Calculations on gamma-VH2 [Fm-3m] with PET-OMat-S (machine-learned potential) yield a volume of the conventional unit cell of 74.79 Å³, a number of atoms in the cell of 12 and a volume per atom of 6.233 Å³.
With LDA, we obtain for TiSnS2Se2 [C2] a volume of the unit cell (12 atoms) of 302.9 Å³ and a volume per atom of 25.24 Å³.